Q: What does DFT (LDA) give for monoclinic Ba2F3N3Ti2 (space group Cm)?
A: The density of electronic states g(E) within roughly 0.2 eV on either side of the Fermi level is 0.265 states/eV per atom.